Within r2SCAN+rVV10, CeOBr$_2$ (P6$_3$/mmc, #194) is found to have a 5d orbital population per Ce atom (occupied states) of 1.5, a mean energy of the filled cerium 5d states measured from the valence band edge of -2.93 eV, a 4f orbital population per Ce atom (occupied states) of 0.9, a mean energy of the filled cerium 4f states measured from the valence band edge of -1.54 eV, a 2p orbital population per O atom (occupied states) of 4.5 and a mean energy of the filled oxygen 2p states measured from the valence band edge of -2.79 eV. Within r2SCAN+rVV10, La$_2$Ge$_2$Bi (P4/mbm, #127) is found to have a 4p orbital population per Ge atom (occupied states) of 2.7, a mean energy of the filled germanium 4p states measured from the Fermi level of -2.54 eV, a 6s orbital population per Bi atom (occupied states) of 1.7, a mean energy of the filled bismuth 6s states measured from the Fermi level of -11.15 eV, a 6p orbital population per Bi atom (occupied states) of 3.1 and a mean energy of the filled bismuth 6p states measured from the Fermi level of -2.98 eV. Within r2SCAN+U, Ca$_2$InMoO$_6$ (C2/m, #12) is found to have a 2p orbital population per O atom (occupied states) of 5.1 and a mean energy of the filled oxygen 2p states measured from the valence band edge of -3.44 eV. Zr$_3$Ti$_2$Si$_3$ (P6$_3$/mcm, #193) was studied in DFT (r2SCAN), where its 4d orbital population per Zr atom (occupied states) equals 3.1, its mean energy of the filled zirconium 4d states measured from the Fermi level equals -2.02 eV, its 3d orbital population per Ti atom (occupied states) equals 2.9, its mean energy of the filled titanium 3d states measured from the Fermi level equals -1.61 eV, its 3p orbital population per Si atom (occupied states) equals 3.1 and its mean energy of the filled silicon 3p states measured from the Fermi level equals -2.93 eV. Cs$_3$AcTa$_2$O$_8$ (P$\bar{3}$m1, #164) was studied in DFT (r2SCAN), where its 5d orbital population per Ta atom (occupied states) equals 2.6, its mean energy of the filled tantalum 5d states measured from the valence band edge equals -2.31 eV, its 2p orbital population per O atom (occupied states) equals 4.9 and its mean energy of the filled oxygen 2p states measured from the valence band edge equals -1.32 eV. La3Cu2Al2 (Immm) was studied in DFT (r2SCAN), where its 3p orbital population per Al atom (occupied states) equals 2.2 and its mean energy of the filled aluminum 3p states measured from the Fermi level equals -1.54 eV. HfNbTe$_4$ (P$\bar{3}$m1, #164) was studied in r2SCAN+rVV10, where its 5d orbital population per Hf atom (occupied states) equals 2.9, its 4d orbital population per Nb atom (occupied states) equals 4.3, its mean energy of the filled niobium 4d states measured from the Fermi level equals -2.67 eV, its 5s orbital population per Te atom (occupied states) equals 1.8, its mean energy of the filled tellurium 5s states measured from the Fermi level equals -11.40 eV and its 5p orbital population per Te atom (occupied states) equals 4.3. ZrFe$_4$Ge$_2$ (Pnnm, #58) was studied in DFT (r2SCAN), where its 4d orbital population per Zr atom (occupied states) equals 3.2, its mean energy of the filled zirconium 4d states measured from the Fermi level equals -2.41 eV, its 3d orbital population per Fe atom (occupied states) equals 6.8, its mean energy of the filled iron 3d states measured from the Fermi level equals -2.61 eV, its 4s orbital population per Ge atom (occupied states) equals 1.4 and its mean energy of the filled germanium 4s states measured from the Fermi level equals -9.77 eV. Within r2SCAN+rVV10, Rb$_2$PdMoS$_4$ (Fddd, #70) is found to have a 4p orbital population per Rb atom (occupied states) of 6.0, a mean energy of the filled rubidium 4p states measured from the valence band edge of -11.31 eV, a 4d orbital population per Pd atom (occupied states) of 9.1, a mean energy of the filled palladium 4d states measured from the valence band edge of -2.70 eV, a 4d orbital population per Mo atom (occupied states) of 5.0 and a 3p orbital population per S atom (occupied states) of 4.6. Within DFT (r2SCAN), VNiIr (Cm, #8) is found to have a 3d orbital population per V atom (occupied states) of 3.9, a mean energy of the filled vanadium 3d states measured from the Fermi level of -2.52 eV, a 3d orbital population per Ni atom (occupied states) of 8.8, a mean energy of the filled nickel 3d states measured from the Fermi level of -2.25 eV, a 5d orbital population per Ir atom (occupied states) of 7.9 and a mean energy of the filled iridium 5d states measured from the Fermi level of -3.85 eV. ZnAu2(SO4)4 (Fdd2) was studied in DFT (r2SCAN), where its 3d orbital population per Zn atom (occupied states) equals 10, its mean energy of the filled zinc 3d states measured from the valence band edge equals -3.95 eV, its 5d orbital population per Au atom (occupied states) equals 8.9, its mean energy of the filled gold 5d states measured from the valence band edge equals -3.33 eV, its 3p orbital population per S atom (occupied states) equals 1.2 and its mean energy of the filled sulfur 3p states measured from the valence band edge equals -6.27 eV. BaZrTeO$_6$ (P$\bar{3}$1c, #163) was studied in DFT (r2SCAN), where its 5p orbital population per Ba atom (occupied states) equals 5.9, its mean energy of the filled barium 5p states measured from the valence band edge equals -9.89 eV, its 4d orbital population per Zr atom (occupied states) equals 1.7, its mean energy of the filled zirconium 4d states measured from the valence band edge equals -2.63 eV, its 5s orbital population per Te atom (occupied states) equals 0.7 and its mean energy of the filled tellurium 5s states measured from the valence band edge equals -8.47 eV.